Hf4GaC2 (space group P63/mmc) by r²SCAN => density 11.79 g/cm³, energy above competing phases 74 meV/atom, cohesive energy 7.01 eV/atom, states at Fermi level 0.30 per eV per atom
monoclinic MoP₄ (molybdenum tetraphosphide) (space group #15) by r²SCAN => density 4.49 g/cm³, cohesive energy 4.23 eV/atom, states at Fermi level 0.06 per eV per atom
amorphous 88.5TiO₂–4.2Bi₂O₃–7.3SiO₂ (mol%) by r²SCAN+rVV10 (remark: a learned potential made the glass) => density 4.25 g/cm³
rhombohedral LuLiO₂ (space group #166) by r²SCAN => density 7.65 g/cm³, energy above competing phases 76 meV/atom, cohesive energy 5.97 eV/atom
a-Zr₀.₅₄Al₀.₄₆O₀.₇₉₅N₀.₆₅ by r²SCAN+rVV10 (remark: a learned potential made the glass) => density 4.602 g/cm³, Young's modulus 155.457 GPa, mean coordination of the cations 5.144, mean bond length 2.038 Å, formation energy -2.518 eV/atom
triclinic VTl₅O₅ (space group #1) by r²SCAN+rVV10 => density 8.71 g/cm³, energy above competing phases 18 meV/atom, cohesive energy 4.21 eV/atom
orthorhombic CdS₂ (space group #58) by r²SCAN => density 4.48 g/cm³, energy above competing phases 84 meV/atom, cohesive energy 2.78 eV/atom
tetragonal AlGa₃Au₃CuTe₈ (space group #81) by r²SCAN => density 6.76 g/cm³, energy above competing phases 30 meV/atom, cohesive energy 3.08 eV/atom
a-Ge₂₆Ga₈Te₆₆ by r²SCAN+rVV10 (remark: a learned potential made the glass) => density 5.40 g/cm³
rhombohedral MnCa₂BaPHF₄ (space group #160) by r²SCAN => density 3.80 g/cm³, cohesive energy 4.68 eV/atom
monoclinic HgAg₂SiTeS₃ (space group #8) by r²SCAN+rVV10 => density 5.84 g/cm³, energy above competing phases 68 meV/atom, cohesive energy 3.27 eV/atom
monoclinic AgNiCo₂ (space group #11) by PBEsol => density 9.786 g/cm³, mean distance to the nearest neighbour 2.453 Å, lattice constant a 4.525 Å, lattice constant b 2.587 Å, lattice constant c 8.397 Å, β of the conventional cell 100.9 °
MgCo2O4 (space group P2/m) by r²SCAN => density 5.29 g/cm³, energy above competing phases 90 meV/atom, cohesive energy 4.97 eV/atom
trigonal Cu₃TlO₂ (space group #164) by r²SCAN+rVV10 => density 7.79 g/cm³, cohesive energy 3.91 eV/atom
orthorhombic PdCu₃SbSe₅ (space group #19) by r²SCAN+rVV10 => density 6.32 g/cm³, energy above competing phases 13 meV/atom, cohesive energy 3.57 eV/atom, states at Fermi level 0.57 per eV per atom
monoclinic Sn₂Au₂La (space group #11) by r²SCAN => density 10.4 g/cm³
hexagonal Ga₂PtRhTi₂ (space group #187) by r²SCAN => density 9.86 g/cm³
tetragonal Be₂CuBSe₄ (space group #121) by r²SCAN => density 4.97 g/cm³, energy above competing phases 26 meV/atom, cohesive energy 4.03 eV/atom
Ag6GeO4(SO4) (space group I41/amd) by r²SCAN => density 6.55 g/cm³, energy above competing phases -15 meV/atom, cohesive energy 3.78 eV/atom, states at Fermi level 0.02 per eV per atom
tetragonal InMo₂B₂ (space group #119) by r²SCAN => density 8.25 g/cm³, cohesive energy 5.53 eV/atom, states at Fermi level 0.367 per eV per atom
amorphous 85.7SiO₂–8P₂O₅–6.3Al₂O₃ (mol%) by r²SCAN+rVV10 (remark: a learned potential made the glass) => density 2.272 g/cm³, Young's modulus 66.943 GPa, mean coordination of the cations 4.000, mean bond length 1.622 Å, formation energy -2.880 eV/atom
orthorhombic Bi₈PdZnRh₂ (space group #47) by r²SCAN => density 10.87 g/cm³, mean distance to the nearest neighbour 2.906 Å
orthorhombic Be₂Rb₂Si₂O₇ (space group #34) by r²SCAN => density 3.11 g/cm³, energy above competing phases -1 meV/atom, cohesive energy 5.76 eV/atom [experiment: density = 3.2 g/cm³ (single crystal)]
Ca2Cu3Zn14 (space group R-3m) by r²SCAN => density 6.80 g/cm³, energy above competing phases -4 meV/atom, cohesive energy 2.15 eV/atom, states at Fermi level 0.31 per eV per atom